compound  space group  system  functional  remark  result
In0.0625Al0.375Ga0.5625As/GaAs on GaAs(001)  -  -  HSE06 + spin-orbit coupling  -  conduction band offset E_c(GaAs) − E_c(In0.0625Al0.375Ga0.5625As) -0.258 eV; valence band offset E_v(In0.0625Al0.375Ga0.5625As) − E_v(GaAs) -0.177 eV; calculated energy gap of In0.0625Al0.375Ga0.5625As 1.739 eV; calculated energy gap of GaAs 1.304 eV
monoclinic C18H18O2S2  P2_1/c, no. 14  -  r2SCAN+rVV10 shifted to the HSE06 gap  -  direct absorption onset at α = 1 μm⁻¹ 4.16 eV; calculated offset of the absorption onset above the band gap 0.19 eV; direct absorption onset at α = 10 μm⁻¹ 4.16 eV; coefficient of direct absorption for 589 nm light 0.00 per μm; ideal solar cell efficiency η (thickness L = 0.5 μm, direct absorption) 0.0 %
C7H15ClN2O4  P1  -  r2SCAN+rVV10  -  elastic stiffness C44 10.4 GPa; elastic stiffness C55 9.4 GPa; elastic stiffness C66 6.7 GPa; elastic stiffness C14 0.8 GPa; elastic stiffness C15 -0.9 GPa; elastic stiffness C16 1.5 GPa
tetragonal CoPt(100) deposited on cubic ZrO2(110)  -  -  r2SCAN+rVV10  -  minimum interfacial distance 1.93 Å; interface dipole 1.31 eV
orthorhombic PdPtSb  Pnma, no. 62  -  r2SCAN  -  volume 18 Å3/atom
orthorhombic Ga3AlSbAs3  Pmm2, no. 25  -  r2SCAN  -  lowest zone-centre optic mode frequency (negative when imaginary) 60.25 cm^-1
monoclinic K4P2S6  P2_1/c, no. 14  -  r2SCAN+rVV10 shifted to the HSE06 gap  -  index of refraction at 8° to the a-axis for a wavelength of 589 nm 1.99; refractive index at 589 nm for light polarized nearly perpendicular to the ab plane 2.05; index of refraction for b-polarized light (589 nm) 2.06
ScIn3Te6  R3  -  SevenNet-l3i5 (machine-learned potential)  -  lowest zone-centre optic mode frequency (negative when imaginary) 25.17 cm^-1
a-SiC:H (48 at.% Si, 38 at.% C and 14 at.% H, mass density 2.254 g cm⁻³)  -  -  r2SCAN with HSE06's shift  a learned potential made the glass; this method failed a lab check: refractive index  refractive index n at λ = 633 nm 2.765
tetragonal Y5Mg4Pd  P4/mmm, no. 123  -  r2SCAN  -  NN Y–Pd separation 3.08 Å; NN Y–Mg separation 3.26 Å
beta-Ga2Se3  Cc  -  r2SCAN  -  electron Fröhlich parameter α_e 0.488; E_b (electron polaron) 13 meV; m*_pol (electron) 0.20 mₑ; valence-band Fröhlich constant 0.930; hole polaron stabilization energy 25 meV; effective longitudinal optical phonon frequency 26 meV
Sn7Se5Te2  R-3m  -  PET-MAD-S 1.6 (machine-learned potential)  -  E_f -0.4 eV/atom
SnBi3  R-3m  -  r2SCAN+rVV10  -  mean Bader charge on tin atoms 0.16 e; mean Bader charge on bismuth atoms -0.05 e
orthorhombic Mo2C(010) deposited on cubic NiSi2(110)  -  -  r2SCAN+rVV10  -  separation work 3.52 J m-2; minimum interfacial distance 1.97 Å; contact potential V_c -0.268 eV
hexagonal Ba5Al5Bi  P-6m2, no. 187  -  r2SCAN  -  D(E_F) with spin-orbit interaction 0.20 per eV per atom
rhombohedral CaMn2SnO6  R3, no. 146  at T = 600 K  r2SCAN+U  -  lattice contribution to the thermal conductivity along a within one grain of size 100 nm 3.1 W/m-K; b-axis lattice thermal conductivity of a single 100 nm grain 3.1 W/m-K; lattice thermal conductivity κ_L of an individual 100 nm crystallite along the c axis 2.4 W/m-K
trigonal MoTi5C4Si2  P3m1, no. 156  -  PBEsol  without LO-TO splitting  highest phonon wavenumber at q = 0 (without LO–TO splitting) 687 cm^-1
orthorhombic YZr2  Cmcm, no. 63  -  r2SCAN  -  Drude plasma frequency 2.88 eV; Fermi velocity v_F (rms) 2.68 ×10⁵ m/s; interconnect figure of merit ρλ 17.9 ×10⁻¹⁶ Ω m²; smallest principal plasma frequency 2.52 eV; maximum plasma energy ħω_p 3.15 eV; figure of merit ρλ along the optimal transport axis 15.2 ×10⁻¹⁶ Ω m²
Hf2Zr2Al3  P6/mmm  -  PBEsol  -  volume 19 Å3/atom
tetragonal CaAl2Te4  P4/nbm, no. 125  p-type carriers  r2SCAN + spin-orbit coupling  -  thermopower at 600 K for a doping level of 1e+18 cm⁻³ 628 uV/K; thermopower at 600 K for a doping level of 1e+19 cm⁻³ 430 uV/K; thermopower at 600 K for a doping level of 1e+20 cm⁻³ 236 uV/K; thermopower at 600 K for a doping level of 1e+21 cm⁻³ 83 uV/K
orthorhombic Ag2CoScF7  Imma, no. 74  -  r2SCAN+U  -  hole eff. mass (a direction) 3.4 mₑ
orthorhombic Ba3GaSe4Cl  Pnma, no. 62  -  r2SCAN+rVV10  -  average electron effective mass 0.78 mₑ
orthorhombic La6Sn2Ge  Amm2, no. 38  -  r2SCAN  -  total spin magnetization with SOC 1.03 μB per formula unit
tetragonal CoNi5Pt2  I4/mmm, no. 139  -  r2SCAN  -  density of electronic states at ε_F 1.03 per eV per atom
monoclinic Hf2Cr3Mn  C2/m, no. 12  -  r2SCAN  -  shortest Cr–Cr distance 2.54 Å; NN Cr–Mn separation 2.54 Å; NN Hf–Cr separation 2.90 Å
Na2PtC2  P-3m1  -  r2SCAN + spin-orbit coupling  The undoped crystal's own electrons and holes change the coefficient by 10 μV/K or more up to 10¹⁹ per cm³ at 300 K, up to 10²⁰ at 600 K and up to 10²⁰ at 900 K, and the second set's often at heavier doping and lower temperature too. Those values, of which some even have their sign reversed, hang on the gap, and on giving electrons and holes the same relaxation time. r2SCAN usually makes a gap too narrow. HSE06 gives these bands a gap of 0.62 eV  Seebeck tensor component S_aa at 300 K without doping -344 uV/K; Seebeck tensor component S_aa at 600 K without doping -241 uV/K; Seebeck tensor component S_aa at 900 K without doping -212 uV/K; S_c (undoped, 300 K) -98 uV/K; S_c (undoped, 600 K) -13 uV/K; S_c (undoped, 900 K) 12 uV/K
Sr4Sn3O10  I4/mmm  -  r2SCAN  -  lattice parameter along the a axis 4.069 Å; length of lattice vector c 28.84 Å; ρ 6.027 g/cm³; average nearest-neighbor distance ⟨d_NN⟩ 2.178 Å; minimum first-shell distance around O 2.035 Å; longest O–neighbour distance in the first coordination sphere 2.049 Å
LuHf2Pt3Sn2Bi  P-4m2  (001) surface  r2SCAN  -  VBM depth below vacuum 3.6 eV
Sr8AuAs5  I-4  -  r2SCAN+rVV10  -  average electron effective mass 2.60 mₑ
In2Te2BrI  Cm  -  PET-OMat-S+D3(BJ) (machine-learned potential)  -  arithmetic mean of the Voigt and Reuss shear moduli 7.07 GPa; Hill Young's modulus E_H 17.90 GPa; isotropic Poisson ratio (VRH) 0.266
Cr5NiSe8  P2/m  -  HSE06  doubtful  largest local spin magnetic moment μ_spin 3.543 Bohr magnetons
Na2Fe2Br7  P1  -  r2SCAN+U+rVV10  -  volume 30 Å3/atom